SrPt2Zn3 (space group P6/mmm) was studied in r²SCAN, where its unit cell volume equals 110.1 Å³ and its number of atoms in the cell equals 6.

Y4Ni9Ge5 (space group R-3m) was studied in GGA-PBE, where its unit cell volume (hexagonal axes) equals 827.3 Å³ and its number of atoms in the cell equals 54.

Sr4Ca2SnGeTe8 (space group C2/m) was studied in r²SCAN, where its unit cell volume (32 atoms) equals 1107 Å³ and its volume per atom equals 34.60 Å³.

Within GGA-PBE, Co9Cl (space group I4/mmm) is found to have a cell volume V of 522.0 Å³ and a number of formula units Z of 4.